| Formula | Space group | Case | Method | Third-order force as a percentage of the second-order force for classical thermal displacements | % of heat-carrying phonon scattering from 4ph processes | Percentage contribution of tunneling to thermal conductivity |
|---|---|---|---|---|---|---|
| BaNi₃FeO₈ (barium nickel iron oxide) | C2/m | temperature: 300 K | r²SCAN+U | 14 | 5 | 2 |
| Ba₆Mg₁₁F₃₄ (barium magnesium fluoride) | P-1 | temperature: 600 K | r2SCAN | 26 | 17 | 64 |
| orthorhombic perovskite strontium zirconate | Pnma | temperature: 300 K | r2SCAN | 14 | 11 | 15 |
| SnSr₂SbAs | P2₁/m | temperature: 600 K | r²SCAN+rVV10 | 29 | 12 | 15 |